Simulation summary

## trigonal V₆C₅
r2SCAN meta-GGA results
density: 5.69 g/cm^3
energy above the convex hull of competing phases: -25 meV per atom
cohesive energy: 6.67 eV/atom
electronic density of states at the Fermi level N(E_F): 0.51 per eV per atom

## Na₂Si₂O₅ (sodium disilicate) (I4̄)
r2SCAN meta-GGA results
density: 2.15 g/cm^3
energy above the convex hull of competing phases: 61 meV per atom
cohesive energy: 5.52 eV/atom
measured: Na2Si2O5 (amorphous): density 2.49 g/cm³

## calcium magnesium manganese oxide CaMgMn₂O₄ (R3̄m)
r2SCAN meta-GGA results
density: 4.45 g/cm^3
energy above the convex hull of competing phases: 72 meV per atom
cohesive energy: 5.13 eV/atom

## amorphous Co₃₆Fe₃₁P₂₅Nb₈ alloy
r2SCAN meta-GGA results
remark: a learned potential made the glass
density: 7.547 g/cm^3
mean coordination number (MCN): 11.801
mean nearest-neighbour bond distance: 2.552 Å
ΔE_form: -0.229 eV/atom

## scandium molybdenum nitride Sc₂MoN₄ (P2₁2₁2)
r2SCAN meta-GGA results
density: 5.07 g/cm^3
energy above the convex hull of competing phases: 104 meV per atom
cohesive energy: 6.03 eV/atom

## a-Zr₅₁Si₂₉P₂₀
r2SCAN meta-GGA results
remark: a learned potential made the glass
density: 5.450 g/cm^3
ΔE_form: -0.864 eV/atom

## gallium niobium oxide GaNbO₂ (P2₁/m)
r2SCAN meta-GGA results
density: 5.44 g/cm^3
energy above the convex hull of competing phases: 115 meV per atom
cohesive energy: 5.72 eV/atom
electronic density of states at the Fermi level N(E_F): 0.15 per eV per atom

## Ca-Ni-Zn-Ga compound Ca₂Ni₄ZnGa₃ (P4̄m2)
r2SCAN meta-GGA results
density: 5.99 g/cm^3

## EuH₂ (europium(II) hydride) (Pnma)
r2SCAN meta-GGA results
density: 6.42 g/cm^3
cohesive energy: 2.99 eV/atom

## RuSi₂O₇ (P1̄)
r2SCAN+rVV10 results
density: 3.45 g/cm^3
energy above the convex hull of competing phases: 57 meV per atom
cohesive energy: 5.78 eV/atom

## Cu3CdSbS5 (C222)
r2SCAN+rVV10 results
density: 4.81 g/cm^3
energy above the convex hull of competing phases: 35 meV per atom
cohesive energy: 3.57 eV/atom
electronic density of states at the Fermi level N(E_F): 0.13 per eV per atom

## sodium vanadium sulfide NaV₁₁S₂ (P4/mmm)
r2SCAN meta-GGA results
density: 5.49 g/cm^3
energy above the convex hull of competing phases: 78 meV per atom
cohesive energy: 4.51 eV/atom
electronic density of states at the Fermi level N(E_F): 0.95 per eV per atom

## amorphous Al47Hf35Si18 oxide
r2SCAN+rVV10 results
remark: a learned potential made the glass
density: 5.48 g/cm^3

## amorphous Fe₄₁Co₃₈P₂₁ alloy
r2SCAN meta-GGA results
remark: a learned potential made the glass
density: 7.574 g/cm^3
mean coordination number (MCN): 12.18
mean nearest-neighbour bond distance: 2.526 Å
ΔE_form: -0.143 eV/atom

## HfGe₂N₄ (P3̄m1)
r2SCAN+rVV10 results
density: 7.59 g/cm^3
energy above the convex hull of competing phases: 64 meV per atom
cohesive energy: 5.59 eV/atom

## a-Al₀.₆Si₀.₂₂Hf₀.₁₈O₀.₇₅N₀.₆₄
r2SCAN+rVV10 results
remark: a learned potential made the glass
density: 4.666 g/cm^3
Young's modulus E: 185.776 GPa
average cation CN: 4.562
mean nearest-neighbour bond distance: 1.891 Å
ΔE_form: -2.321 eV/atom

## copper magnesium gallium sulfide CuMg₂GaS₄ (I4̄)
r2SCAN meta-GGA results
density: 3.13 g/cm^3
energy above the convex hull of competing phases: 34 meV per atom
cohesive energy: 3.91 eV/atom

## ordered Zn₀.₅Cd₀.₅At₂ (P222₁), superlattice with 2/2 periodicity
r2SCAN meta-GGA results
density: 6.359 g/cm^3
mean NN distance: 2.785 Å
a: 6.602 Å
lattice constant b: 12.25 Å
lattice constant c: 6.571 Å
average bond length from Zn to its 4 closest atoms: 2.728 Å

## a-Ta₂O₅-Bi₂O₃-ZnO-TiO₂ (molar ratio 49.6:21.4:15.4:13.7)
r2SCAN+rVV10 results
remark: a learned potential made the glass
density: 7.59 g/cm^3

## Zr8Co3Cu (C222)
r2SCAN meta-GGA results
density: 7.22 g/cm^3

## a-Hf₀.₆₁Al₀.₂₂Sc₀.₀₉Y₀.₀₈O₁.₅₇N₀.₁₆
r2SCAN+rVV10 results
remark: a learned potential made the glass
density: 7.706 g/cm^3
Young's modulus E: 155.777 GPa
average cation CN: 5.936
mean nearest-neighbour bond distance: 2.090 Å
ΔE_form: -3.445 eV/atom

## La2CuSnS5 (Cmc21)
r2SCAN meta-GGA results
density: 5.21 g/cm^3

## Rb₂InGe₄As₇ (Cm)
r2SCAN meta-GGA results
density: 4.54 g/cm^3
energy above the convex hull of competing phases: 37 meV per atom
cohesive energy: 3.08 eV/atom

## Al2TiTe5 (Cmcm)
r2SCAN+rVV10 results
density: 4.65 g/cm^3
energy above the convex hull of competing phases: 67 meV per atom
cohesive energy: 3.69 eV/atom
electronic density of states at the Fermi level N(E_F): 0.24 per eV per atom